DFT results

1. InAs0.5625P0.4375/Cd0.5625Mg0.4375S0.0625Se0.9375 on InP(110): HSE06 with spin–orbit coupling valence band offset Ev(InAs0.5625P0.4375) − Ev(Cd0.5625Mg0.4375S0.0625Se0.9375) 1.089 eV, calculated energy gap of InAs0.5625P0.4375 0.791 eV, calculated energy gap of Cd0.5625Mg0.4375S0.0625Se0.9375 2.217 eV
2. intermetallic Mg2Pd5Au5 (C2/m), neutral Mg-on-Pd antisite defect (next to 6 Au, 2 Mg and 4 Pd), 36-atom cell: r2SCAN meta-GGA mean density of states in a window of roughly ±0.4 eV centred on EF 0.321 states/eV per atom
3. calcium copper selenite (CaCu(SeO3)2) (C2/c): r2SCAN meta-GGA (remark: without LO-TO splitting) highest optical phonon frequency at Γ 869 cm⁻¹
4. indium titanium fluoride InTiF5 (Immm): HSE06 hybrid DFT calculated energy gap 2.38 eV
5. barium lead molybdenum oxide BaPbMo2O6 (Fm-3m): DFT (PBEsol) formation energy from the elements -2.06 eV/atom
6. scandium niobium selenide ScNb3Se6 (P63/mcm): r2SCAN meta-GGA ab-plane effective electron mass 0.65 m_0, me*[001] 0.41 m_0
7. hexagonal yttrium disilicide: DFT (PBEsol) minimum optical phonon frequency ω_min at the Γ point (imaginary modes negative) 137.2 cm⁻¹
8. lanthanum rhodium iridium boride LaRh2IrB (P4/mmm): r2SCAN meta-GGA unscreened free-electron (Drude) plasma energy 4.01 eV, lowest unscreened intraband plasma energy over electric-field directions 3.94 eV, lowest bulk plasmon energy 13.69 eV, absorptance averaged over the solar spectrum in the opaque limit 49 %, daylight transmission at 10 nm thickness 20 %, width of the energy range where the principal components of Re ε differ in sign 0.00 eV
9. strontium silver oxide Sr5AgO6 (C2/m): HSE06 hybrid DFT (remark: doubtful: it includes the strain energy of another functional's geometry) formation energy from the elements -2.21 eV/atom
10. intermetallic Pd8Ga2Al (C2/m): r2SCAN meta-GGA Pd 4d contribution to N(EF) in states per eV per Pd atom 0.26, Ga 4s contribution to N(EF) in states per eV per Ga atom 0.093, Ga 4p contribution to N(EF) in states per eV per Ga atom 0.35, Al 3p contribution to N(EF) in states per eV per Al atom 0.31
11. magnesium hafnium nitride MgHfN2 (R-3m), at 300 K: r2SCAN meta-GGA frequency below which phonons contribute 50% of κL 97 cm⁻¹, frequency below which phonons contribute 90% of κL 234 cm⁻¹
12. titanium chromium phosphide TiCrP (P-62m), (0001) slab, outermost layer Cr3P2, subsurface Ti3P: r2SCAN meta-GGA vacuum work function 4.24 eV
13. (1 1 0)-oriented intermetallic Sc2RhPd surface (P4/mmm), 9.0 Å film: r2SCAN+SOC vacuum work function 3.85 eV
14. yttrium vanadium platinum silicide Y2VPt3Si4 (P-4m2): r2SCAN meta-GGA B0 154 GPa
15. C4H16Cl2CuN4O8 (P-1): r2SCAN+U+rVV10 average Bader charge of N -1.12 e, average Bader charge of H 0.24 e, average Bader charge of Cu 1.09 e, average Bader charge of C 0.33 e, average Bader charge of O -1.05 e, average Bader charge of Cl 3.29 e
16. calcium manganese oxide Ca2Mn2O7 (P-1): r2SCAN+U elastic stiffness C24 0.9 GPa, elastic stiffness C25 -4.8 GPa, elastic stiffness C26 -22.1 GPa, elastic stiffness C34 -12.2 GPa, elastic stiffness C35 3.4 GPa, elastic stiffness C36 -14.1 GPa
17. cesium rubidium sodium fluoride CsRbNaF3 (P21/m): r2SCAN meta-GGA Vzz at the Cs nucleus 10.1 ×10²¹ V/m², quadrupole asymmetry parameter for cesium 0.16, Cs NQCC (absolute value) 0.835 MHz, highest nuclear quadrupole resonance frequency of cesium 0.178 MHz, Vzz at the Rb nucleus -1.46 ×10²¹ V/m², quadrupole asymmetry parameter for rubidium 0.55
18. lanthanum bismuth selenide La8Bi5Se (I-4): r2SCAN+rVV10 calculated energy gap 0.00 eV
19. Ba2LuSbO6 (Fm-3m): r2SCAN meta-GGA Sb–O nearest-neighbor distance 1.99 angstrom, Lu–O nearest-neighbor distance 2.19 angstrom, Ba–O nearest-neighbor distance 2.96 angstrom
20. C7H5NO5Sr (P-1), holes in the valence band: r2SCAN with spin–orbit coupling (remark: The holes are so heavy that they may hop rather than move in bands, which the calculation assumes) maximum power factor per unit relaxation time (PF/τ) at 300 K 5.2 ×10¹⁰ W/(m K² s)
21. SnGeSe2 (Pmc21): derived from AMSET without the carriers' screening of phonons (r2SCAN's bands fitted to HSE06's, with spin-orbit coupling), and from the phonons' Boltzmann equation (r2SCAN+rVV10) figure of merit zT at 600 K and optimal hole doping, with κl scaled from its 300 K value 0.475
22. Sr2Pd3AsP2 (Immm): r2SCAN meta-GGA Vzz at the As nucleus 6.00 ×10²¹ V/m², quadrupole asymmetry parameter for arsenic 0.03, As NQCC (absolute value) 45.1 MHz, highest nuclear quadrupole resonance frequency of arsenic 22.6 MHz
23. Ga2GeTe2 (P3m1): r2SCAN+rVV10 V/N 28.8 Å^3/atom
24. Ba3ZnO4 (R-3c): r2SCAN meta-GGA B0 77 GPa